Simulation summary

[r²SCAN with spin–orbit coupling] GeLiNbO5 [No. 62], electrons in the conduction band: thermoelectric power at 300 K and a carrier density of 1e+18 cm⁻³ = -697 μV/K, thermoelectric power at 300 K and a carrier density of 1e+19 cm⁻³ = -498 μV/K, thermoelectric power at 300 K and a carrier density of 1e+20 cm⁻³ = -300 μV/K, thermoelectric power at 300 K and a carrier density of 1e+21 cm⁻³ = -109 μV/K
[r²SCAN with spin–orbit coupling] cinnabar-type mercury selenide, holes (remark: The undoped crystal's own electrons and holes change the coefficient by 10 μV/K or more up to 10¹⁸ per cm³ at 900 K, and the second set's often at heavier doping and lower temperature too. Those values hang on the gap, and on giving electrons and holes the same relaxation time. r2SCAN usually makes a gap too narrow. HSE06 gives these bands a gap of 1.40 eV): thermoelectric power at 300 K and a carrier density of 1e+18 cm⁻³ = 627 μV/K, thermoelectric power at 300 K and a carrier density of 1e+19 cm⁻³ = 429 μV/K, thermoelectric power at 300 K and a carrier density of 1e+20 cm⁻³ = 233 μV/K, thermoelectric power at 300 K and a carrier density of 1e+21 cm⁻³ = 71 μV/K
[r²SCAN with spin–orbit coupling] MgIn2Te2Se2 [C2], electrons: thermoelectric power at 300 K and a carrier density of 1e+18 cm⁻³ = -281 μV/K, thermoelectric power at 300 K and a carrier density of 1e+19 cm⁻³ = -113 μV/K, thermoelectric power at 300 K and a carrier density of 1e+20 cm⁻³ = -45 μV/K
[r²SCAN with spin–orbit coupling] alpha-platinum dioxide [No. 164], holes: thermoelectric power at 300 K and a carrier density of 1e+18 cm⁻³ = 761 μV/K, thermoelectric power at 300 K and a carrier density of 1e+19 cm⁻³ = 562 μV/K, thermoelectric power at 300 K and a carrier density of 1e+20 cm⁻³ = 364 μV/K, thermoelectric power at 300 K and a carrier density of 1e+21 cm⁻³ = 167 μV/K
[r²SCAN with spin–orbit coupling] Ca3Cu2P4Zn2 [No. 164], holes (remark: The undoped crystal's own electrons and holes change the coefficient by 10 μV/K or more up to 10¹⁸ per cm³ at 300 K, up to 10¹⁹ at 600 K and up to 10²⁰ at 900 K, and the second set's often at heavier doping and lower temperature too. Those values hang on the gap, and on giving electrons and holes the same relaxation time. r2SCAN usually makes a gap too narrow. HSE06 gives these bands a gap of 0.64 eV): thermoelectric power at 300 K and a carrier density of 1e+18 cm⁻³ = 279 μV/K, thermoelectric power at 300 K and a carrier density of 1e+19 cm⁻³ = 239 μV/K, thermoelectric power at 300 K and a carrier density of 1e+20 cm⁻³ = 76 μV/K
[HSE06 with spin–orbit coupling] HfMgO6W [No. 102], holes: thermoelectric power at 300 K and a carrier density of 1e+18 cm⁻³ = 582 μV/K, thermoelectric power at 300 K and a carrier density of 1e+19 cm⁻³ = 384 μV/K, thermoelectric power at 300 K and a carrier density of 1e+20 cm⁻³ = 196 μV/K, thermoelectric power at 300 K and a carrier density of 1e+21 cm⁻³ = 55 μV/K
[r²SCAN with spin–orbit coupling] RhS4Sb [No. 12], holes (remark: The undoped crystal's own electrons and holes change the coefficient by 10 μV/K or more up to 10¹⁸ per cm³ at 900 K, and the second set's often at heavier doping and lower temperature too. Those values hang on the gap, and on giving electrons and holes the same relaxation time. r2SCAN usually makes a gap too narrow. HSE06 gives these bands a gap of 1.69 eV): thermoelectric power at 300 K and a carrier density of 1e+18 cm⁻³ = 700 μV/K, thermoelectric power at 300 K and a carrier density of 1e+19 cm⁻³ = 502 μV/K, thermoelectric power at 300 K and a carrier density of 1e+20 cm⁻³ = 308 μV/K, thermoelectric power at 300 K and a carrier density of 1e+21 cm⁻³ = 137 μV/K
[HSE06 with spin–orbit coupling] Al2GeTe4 [No. 82], holes: thermoelectric power at 300 K and a carrier density of 1e+18 cm⁻³ = 579 μV/K, thermoelectric power at 300 K and a carrier density of 1e+19 cm⁻³ = 381 μV/K, thermoelectric power at 300 K and a carrier density of 1e+20 cm⁻³ = 188 μV/K, thermoelectric power at 300 K and a carrier density of 1e+21 cm⁻³ = 39 μV/K
[HSE06 with spin–orbit coupling] wurtzite-stannite copper cadmium germanium sulfide [No. 31], holes: thermoelectric power at 300 K and a carrier density of 1e+18 cm⁻³ = 514 μV/K, thermoelectric power at 300 K and a carrier density of 1e+19 cm⁻³ = 322 μV/K, thermoelectric power at 300 K and a carrier density of 1e+20 cm⁻³ = 161 μV/K, thermoelectric power at 300 K and a carrier density of 1e+21 cm⁻³ = 68 μV/K
[r²SCAN with spin–orbit coupling] Ba4C2CuLiO10 [No. 121], holes (remark: The undoped crystal's own electrons and holes change the coefficient by 10 μV/K or more up to 10¹⁸ per cm³ at 900 K, and the second set's often at heavier doping and lower temperature too. Those values hang on the gap, and on giving electrons and holes the same relaxation time. r2SCAN usually makes a gap too narrow. HSE06 gives these bands a gap of 2.69 eV): thermoelectric power at 300 K and a carrier density of 1e+18 cm⁻³ = 627 μV/K, thermoelectric power at 300 K and a carrier density of 1e+19 cm⁻³ = 429 μV/K, thermoelectric power at 300 K and a carrier density of 1e+20 cm⁻³ = 231 μV/K, thermoelectric power at 300 K and a carrier density of 1e+21 cm⁻³ = 54 μV/K
[r²SCAN with spin–orbit coupling] Ba5Bi2O2 [No. 123], electrons in the conduction band (remark: The undoped crystal's own electrons and holes change the coefficient by 10 μV/K or more up to 10¹⁸ per cm³ at 300 K, up to 10¹⁹ at 600 K and up to 10²⁰ at 900 K, and the second set's often at heavier doping and lower temperature too. Those values, of which some even have their sign reversed, hang on the gap, and on giving electrons and holes the same relaxation time. r2SCAN usually makes a gap too narrow. HSE06 gives these bands a gap of 0.16 eV): thermoelectric power at 300 K and a carrier density of 1e+18 cm⁻³ = -74 μV/K, thermoelectric power at 300 K and a carrier density of 1e+19 cm⁻³ = -137 μV/K, thermoelectric power at 300 K and a carrier density of 1e+20 cm⁻³ = -47 μV/K
[r²SCAN with spin–orbit coupling] BiMgO3 [No. 14], electrons in the conduction band: thermoelectric power at 300 K and a carrier density of 1e+18 cm⁻³ = -510 μV/K, thermoelectric power at 300 K and a carrier density of 1e+19 cm⁻³ = -316 μV/K, thermoelectric power at 300 K and a carrier density of 1e+20 cm⁻³ = -152 μV/K, thermoelectric power at 300 K and a carrier density of 1e+21 cm⁻³ = -86 μV/K
[HSE06 with spin–orbit coupling] Ba5P4 [No. 64], electrons in the conduction band: thermoelectric power at 300 K and a carrier density of 1e+18 cm⁻³ = -704 μV/K, thermoelectric power at 300 K and a carrier density of 1e+19 cm⁻³ = -506 μV/K, thermoelectric power at 300 K and a carrier density of 1e+20 cm⁻³ = -310 μV/K, thermoelectric power at 300 K and a carrier density of 1e+21 cm⁻³ = -127 μV/K
[HSE06 with spin–orbit coupling] La3O12Sc4Y [No. 6], holes: thermoelectric power at 300 K and a carrier density of 1e+18 cm⁻³ = 675 μV/K, thermoelectric power at 300 K and a carrier density of 1e+19 cm⁻³ = 478 μV/K, thermoelectric power at 300 K and a carrier density of 1e+20 cm⁻³ = 290 μV/K, thermoelectric power at 300 K and a carrier density of 1e+21 cm⁻³ = 137 μV/K
[r²SCAN with spin–orbit coupling] ThTi2O6 (thorium titanate) [No. 15], electrons in the conduction band (remark: The electrons are so heavy that they may hop rather than move in bands, which the calculation assumes): thermoelectric power at 300 K and a carrier density of 1e+18 cm⁻³ = -744 μV/K, thermoelectric power at 300 K and a carrier density of 1e+19 cm⁻³ = -546 μV/K, thermoelectric power at 300 K and a carrier density of 1e+20 cm⁻³ = -349 μV/K, thermoelectric power at 300 K and a carrier density of 1e+21 cm⁻³ = -163 μV/K
[r²SCAN with spin–orbit coupling] La2MgO6Pt [No. 148], holes: thermoelectric power at 300 K and a carrier density of 1e+18 cm⁻³ = 722 μV/K, thermoelectric power at 300 K and a carrier density of 1e+19 cm⁻³ = 523 μV/K, thermoelectric power at 300 K and a carrier density of 1e+20 cm⁻³ = 326 μV/K, thermoelectric power at 300 K and a carrier density of 1e+21 cm⁻³ = 142 μV/K
[hybrid DFT (HSE06)] hexagonal dysprosium hydroxide [No. 176], electrons in the conduction band: thermoelectric power at 300 K and a carrier density of 1e+18 cm⁻³ = -419 μV/K, thermoelectric power at 300 K and a carrier density of 1e+19 cm⁻³ = -227 μV/K, thermoelectric power at 300 K and a carrier density of 1e+20 cm⁻³ = -77 μV/K
[HSE06 with spin–orbit coupling] F7GeSc [No. 11], electrons in the conduction band: thermoelectric power at 300 K and a carrier density of 1e+18 cm⁻³ = -627 μV/K, thermoelectric power at 300 K and a carrier density of 1e+19 cm⁻³ = -429 μV/K, thermoelectric power at 300 K and a carrier density of 1e+20 cm⁻³ = -233 μV/K, thermoelectric power at 300 K and a carrier density of 1e+21 cm⁻³ = -58 μV/K
[HSE06 with spin–orbit coupling] AlBiHf2Pd2 [No. 122], electrons in the conduction band: thermoelectric power at 300 K and a carrier density of 1e+18 cm⁻³ = -429 μV/K, thermoelectric power at 300 K and a carrier density of 1e+19 cm⁻³ = -241 μV/K, thermoelectric power at 300 K and a carrier density of 1e+20 cm⁻³ = -122 μV/K, thermoelectric power at 300 K and a carrier density of 1e+21 cm⁻³ = -36 μV/K
[r²SCAN with spin–orbit coupling] Al4SbAs3 [P-43m], electrons: thermoelectric power at 300 K and a carrier density of 1e+18 cm⁻³ = -297 μV/K, thermoelectric power at 300 K and a carrier density of 1e+19 cm⁻³ = -125 μV/K, thermoelectric power at 300 K and a carrier density of 1e+20 cm⁻³ = -36 μV/K
[HSE06 with spin–orbit coupling] H6RuSr2 [No. 225], holes (remark: The holes are so heavy that they may hop rather than move in bands, which the calculation assumes): thermoelectric power at 300 K and a carrier density of 1e+18 cm⁻³ = 798 μV/K, thermoelectric power at 300 K and a carrier density of 1e+19 cm⁻³ = 600 μV/K, thermoelectric power at 300 K and a carrier density of 1e+20 cm⁻³ = 402 μV/K, thermoelectric power at 300 K and a carrier density of 1e+21 cm⁻³ = 206 μV/K
[r²SCAN with spin–orbit coupling] PtSiTi [No. 62], electrons in the conduction band (remark: The undoped crystal's own electrons and holes change the coefficient by 10 μV/K or more up to 10²⁰ per cm³ at 300 K, up to 10²¹ at 600 K and up to 10²¹ at 900 K, and the second set's often at heavier doping and lower temperature too. Those values, of which some even have their sign reversed, hang on the overlap, and on giving electrons and holes the same relaxation time. HSE06 gives these bands no gap): thermoelectric power at 300 K and a carrier density of 1e+18 cm⁻³ = 32 μV/K, thermoelectric power at 300 K and a carrier density of 1e+19 cm⁻³ = 30 μV/K, thermoelectric power at 300 K and a carrier density of 1e+20 cm⁻³ = 16 μV/K, thermoelectric power at 300 K and a carrier density of 1e+21 cm⁻³ = -36 μV/K
[r²SCAN with spin–orbit coupling] Cl6Rb3Sc [No. 225], holes: thermoelectric power at 300 K and a carrier density of 1e+18 cm⁻³ = 752 μV/K, thermoelectric power at 300 K and a carrier density of 1e+19 cm⁻³ = 554 μV/K, thermoelectric power at 300 K and a carrier density of 1e+20 cm⁻³ = 355 μV/K, thermoelectric power at 300 K and a carrier density of 1e+21 cm⁻³ = 158 μV/K
[r²SCAN with spin–orbit coupling] Mo2Se4Te2W [No. 156], holes (remark: The undoped crystal's own electrons and holes change the coefficient by 10 μV/K or more up to 10¹⁹ per cm³ at 600 K and up to 10²⁰ at 900 K, and the second set's often at heavier doping and lower temperature too. Those values, of which some even have their sign reversed, hang on the gap, and on giving electrons and holes the same relaxation time. r2SCAN usually makes a gap too narrow. HSE06 gives these bands a gap of 0.69 eV): thermoelectric power at 300 K and a carrier density of 1e+18 cm⁻³ = 600 μV/K, thermoelectric power at 300 K and a carrier density of 1e+19 cm⁻³ = 403 μV/K, thermoelectric power at 300 K and a carrier density of 1e+20 cm⁻³ = 210 μV/K, thermoelectric power at 300 K and a carrier density of 1e+21 cm⁻³ = 40 μV/K
[r²SCAN with spin–orbit coupling] SnYZn [No. 194], holes (remark: The undoped crystal's own electrons and holes change the coefficient by 10 μV/K or more up to 10²¹ per cm³ at 300 K, up to 10²¹ at 600 K and up to 10²¹ at 900 K, and the second set's often at heavier doping and lower temperature too. Those values, of which some even have their sign reversed, hang on the overlap, and on giving electrons and holes the same relaxation time. r2SCAN can close a real gap. HSE06 gives these bands no gap): thermoelectric power at 300 K and a carrier density of 1e+18 cm⁻³ = -14 μV/K, thermoelectric power at 300 K and a carrier density of 1e+19 cm⁻³ = -14 μV/K, thermoelectric power at 300 K and a carrier density of 1e+20 cm⁻³ = -13 μV/K
[r²SCAN with spin–orbit coupling] CdPtF6 [R-3], electrons: thermoelectric power at 300 K and a carrier density of 1e+18 cm⁻³ = -714 μV/K, thermoelectric power at 300 K and a carrier density of 1e+19 cm⁻³ = -516 μV/K, thermoelectric power at 300 K and a carrier density of 1e+20 cm⁻³ = -320 μV/K, thermoelectric power at 300 K and a carrier density of 1e+21 cm⁻³ = -136 μV/K
[r²SCAN with spin–orbit coupling] Ca6HfO8 [No. 225], electrons in the conduction band: thermoelectric power at 300 K and a carrier density of 1e+18 cm⁻³ = -548 μV/K, thermoelectric power at 300 K and a carrier density of 1e+19 cm⁻³ = -352 μV/K, thermoelectric power at 300 K and a carrier density of 1e+20 cm⁻³ = -173 μV/K, thermoelectric power at 300 K and a carrier density of 1e+21 cm⁻³ = -50 μV/K
[HSE06 with spin–orbit coupling] BaTiO3 (barium titanate) [No. 38], electrons in the conduction band: thermoelectric power at 300 K and a carrier density of 1e+18 cm⁻³ = -494 μV/K, thermoelectric power at 300 K and a carrier density of 1e+19 cm⁻³ = -301 μV/K, thermoelectric power at 300 K and a carrier density of 1e+20 cm⁻³ = -144 μV/K, thermoelectric power at 300 K and a carrier density of 1e+21 cm⁻³ = -89 μV/K
[r²SCAN with spin–orbit coupling] orthorhombic perovskite GaO3Y, electrons in the conduction band: thermoelectric power at 300 K and a carrier density of 1e+18 cm⁻³ = -398 μV/K, thermoelectric power at 300 K and a carrier density of 1e+19 cm⁻³ = -207 μV/K, thermoelectric power at 300 K and a carrier density of 1e+20 cm⁻³ = -66 μV/K
[r²SCAN with spin–orbit coupling] CaPtSi3 [No. 107], holes (remark: The undoped crystal's own electrons and holes change the coefficient by 10 μV/K or more up to 10²¹ per cm³ at 300 K, up to 10²¹ at 600 K and up to 10²¹ at 900 K, and the second set's often at heavier doping and lower temperature too. Those values, of which some even have their sign reversed, hang on the overlap, and on giving electrons and holes the same relaxation time): thermoelectric power at 300 K and a carrier density of 1e+18 cm⁻³ = -1 μV/K, thermoelectric power at 300 K and a carrier density of 1e+19 cm⁻³ = -1 μV/K, thermoelectric power at 300 K and a carrier density of 1e+20 cm⁻³ = -1 μV/K, thermoelectric power at 300 K and a carrier density of 1e+21 cm⁻³ = -1 μV/K
[HSE06 with spin–orbit coupling] spinel cadmium indate [No. 227], holes: thermoelectric power at 300 K and a carrier density of 1e+18 cm⁻³ = 845 μV/K, thermoelectric power at 300 K and a carrier density of 1e+19 cm⁻³ = 647 μV/K, thermoelectric power at 300 K and a carrier density of 1e+20 cm⁻³ = 448 μV/K, thermoelectric power at 300 K and a carrier density of 1e+21 cm⁻³ = 247 μV/K
[r²SCAN with spin–orbit coupling] O7Pt2Y2 [No. 227], electrons in the conduction band: thermoelectric power at 300 K and a carrier density of 1e+18 cm⁻³ = -568 μV/K, thermoelectric power at 300 K and a carrier density of 1e+19 cm⁻³ = -371 μV/K, thermoelectric power at 300 K and a carrier density of 1e+20 cm⁻³ = -184 μV/K, thermoelectric power at 300 K and a carrier density of 1e+21 cm⁻³ = -53 μV/K